Simulation summary

| Formula | Space group | Functional | Result |
|---|---|---|---|
| BiSbO3 | F-43m | r²SCAN+rVV10 | frequency of the lowest Γ-point optical mode 43 1/cm; highest zone-centre vibrational frequency including the LO shift 750 1/cm |
| KLi2ThP2 | R-3m, #166 | r2SCAN | frequency of the lowest Γ-point optical mode 28 1/cm; ω_max(Γ) without LO-TO splitting 420 1/cm; in-phase vibration frequency of K and its periodic replicas 70 1/cm |
| K6HgSe4 | P63mc, #186 | r²SCAN+rVV10 | frequency of the lowest Γ-point optical mode 41 1/cm; highest zone-centre vibrational frequency including the LO shift 190 1/cm; mean polar phonon frequency 110 1/cm |
| ZrCl3 (zirconium trichloride) | P63/mcm, #193 | r²SCAN+D4 | frequency of the lowest Γ-point optical mode -99 1/cm; ω_max(Γ) without LO-TO splitting 323 1/cm |
| LiSrSb | Pnma, #62 | r²SCAN+rVV10 | frequency of the lowest Γ-point optical mode 64 1/cm; highest zone-centre vibrational frequency including the LO shift 349 1/cm; mean polar phonon frequency 116 1/cm |
| HfNF | Pmmn, #59 | r²SCAN+D4 | frequency of the lowest Γ-point optical mode 95 1/cm; highest zone-centre vibrational frequency including the LO shift 776 1/cm; smallest principal static dielectric constant 6.51 |
| CaI3(SCN) | P21, #4 | r²SCAN+rVV10 | frequency of the lowest Γ-point optical mode -30 1/cm; highest zone-centre vibrational frequency including the LO shift 2176 1/cm |
| rhombohedral LaGaO3 | R-3c | r2SCAN | frequency of the lowest Γ-point optical mode 36 1/cm; ω_max(Γ) without LO-TO splitting 719 1/cm |
| MgGa2Te4 | I-4 | r²SCAN+rVV10 | frequency of the lowest Γ-point optical mode 59 1/cm; highest zone-centre vibrational frequency including the LO shift 272 1/cm |
| KSb4O6Br | P6/mmm, #191 | r²SCAN+rVV10 | frequency of the lowest Γ-point optical mode -33 1/cm; highest zone-centre vibrational frequency including the LO shift 750 1/cm |
| Rb2TiAs2 | Ibam, #72 | r²SCAN+rVV10 | frequency of the lowest Γ-point optical mode 57 1/cm; highest zone-centre vibrational frequency including the LO shift 374 1/cm |
| CsAuSe2 | P4/mbm, #127 | r²SCAN+rVV10 | frequency of the lowest Γ-point optical mode 18 1/cm; highest zone-centre vibrational frequency including the LO shift 243 1/cm |
| BaSnP2Se6 | P21, #4 | r²SCAN+rVV10 | frequency of the lowest Γ-point optical mode 39 1/cm; highest zone-centre vibrational frequency including the LO shift 484 1/cm; mean polar phonon frequency 61 1/cm |
| CsSeCN | Pnma | r²SCAN+rVV10 | frequency of the lowest Γ-point optical mode 37 1/cm; highest zone-centre vibrational frequency including the LO shift 2106 1/cm |
| SnP2S6 | Fdd2 | r²SCAN+rVV10 | frequency of the lowest Γ-point optical mode 35 1/cm; highest zone-centre vibrational frequency including the LO shift 607 1/cm |
| Na3LuF6 | Cm, #8 | r²SCAN+rVV10 | frequency of the lowest Γ-point optical mode 67 1/cm; highest zone-centre vibrational frequency including the LO shift 459 1/cm |
| double perovskite Cs2AgAuCl6 | I4/mmm, #139 | r²SCAN+rVV10 | frequency of the lowest Γ-point optical mode 46 1/cm; highest zone-centre vibrational frequency including the LO shift 328 1/cm; mean polar phonon frequency 73 1/cm |
| BaBrCl (barium bromide chloride) | F-43m, #216 | r²SCAN+rVV10 | frequency of the lowest Γ-point optical mode 113 1/cm; highest zone-centre vibrational frequency including the LO shift 182 1/cm; mean polar phonon frequency 115 1/cm |
| K3AuSe2 | R-3c | r²SCAN+rVV10 | frequency of the lowest Γ-point optical mode 48 1/cm; highest zone-centre vibrational frequency including the LO shift 252 1/cm |